First-principles data

formula  space group  theory  cell volume V [Å³]  number of atoms in the cell  volume per atom [Å³]
cubic NpRb2Cl6  Fm-3m, no. 225  r2SCAN+U  1143  36  31.74